Calculated properties

compound & space group & functional & result \\
\hline
ScMgRh & I4mm, No. 107 & r²SCAN & states at the Fermi level per eV per atom of its element (Sc 3d) 0.31; states at the Fermi level per eV per atom of its element (Rh 4d) 0.11 \\
Y6PdSe5 & C2/m, No. 12 & r²SCAN & states at the Fermi level per eV per atom of its element (Y 4d) 0.46; states at the Fermi level per eV per atom of its element (Pd 4d) 0.062; states at the Fermi level per eV per atom of its element (Se 4p) 0.048 \\
Sc2AgAu2 & P4/mbm & r²SCAN & states at the Fermi level per eV per atom of its element (Sc 3d) 0.85; states at the Fermi level per eV per atom of its element (Ag 4d) 0.040; states at the Fermi level per eV per atom of its element (Au 5d) 0.056 \\
Ti6IrIn & Pm-3, No. 200 & r²SCAN & states at the Fermi level per eV per atom of its element (Ti 3d) 1.25; states at the Fermi level per eV per atom of its element (Ir 5d) 0.35; states at the Fermi level per eV per atom of its element (In 5s) 0.050; states at the Fermi level per eV per atom of its element (In 5p) 0.24 \\
Y2AuSi2 & P4/mbm, No. 127 & r²SCAN & states at the Fermi level per eV per atom of its element (Y 4d) 0.71; states at the Fermi level per eV per atom of its element (Au 5d) 0.13; states at the Fermi level per eV per atom of its element (Si 3p) 0.20 \\
BaLa2Zn6 & P6/mmm & r²SCAN & states at the Fermi level per eV per atom of its element (Ba 5d) 0.96; states at the Fermi level per eV per atom of its element (La 5d) 1.63; states at the Fermi level per eV per atom of its element (La 4f) 0.15; states at the Fermi level per eV per atom of its element (Zn 3d) 0.010 \\
LaCoGa4 & Pmma, No. 51 & r²SCAN & states at the Fermi level per eV per atom of its element (La 5d) 0.30; states at the Fermi level per eV per atom of its element (La 4f) 0.065; states at the Fermi level per eV per atom of its element (Co 3d) 0.45; states at the Fermi level per eV per atom of its element (Ga 4s) 0.055; states at the Fermi level per eV per atom of its element (Ga 4p) 0.090 \\
KYbS2 & R-3m, No. 166 & r²SCAN & states at the Fermi level per eV per atom of its element (Yb 5d) 0.008; states at the Fermi level per eV per atom of its element (Yb 4f) 1.37; states at the Fermi level per eV per atom of its element (S 3p) 0.25 \\
YbNi2Si2 & I4/mmm, No. 139 & r²SCAN & states at the Fermi level per eV per atom of its element (Yb 5d) 0.59; states at the Fermi level per eV per atom of its element (Yb 4f) 2.44; states at the Fermi level per eV per atom of its element (Ni 3d) 0.73; states at the Fermi level per eV per atom of its element (Si 3p) 0.39 \\
Ag5PdSe5 & C2/m, No. 12 & r²SCAN & states at the Fermi level per eV per atom of its element (Ag 4d) 0.14; states at the Fermi level per eV per atom of its element (Pd 4d) 0.30; states at the Fermi level per eV per atom of its element (Se 4p) 0.51 \\
Mn3Al4Si2 & C2, No. 5 & r²SCAN & states at the Fermi level per eV per atom of its element (Mn 3d) 0.97; states at the Fermi level per eV per atom of its element (Al 3p) 0.10; states at the Fermi level per eV per atom of its element (Si 3p) 0.067 \\
LaRu2AlC & Cmcm & r²SCAN & states at the Fermi level per eV per atom of its element (La 5d) 0.61; states at the Fermi level per eV per atom of its element (La 4f) 0.085; states at the Fermi level per eV per atom of its element (Ru 4d) 1.16; states at the Fermi level per eV per atom of its element (Al 3p) 0.40; states at the Fermi level per eV per atom of its element (C 2p) 0.23 \\